Calculated properties

compound, symmetry, functional, volume [Å³/atom]
Al1 Ga2 Pt3 Zr3, Amm2, DFT (r2SCAN), 17.7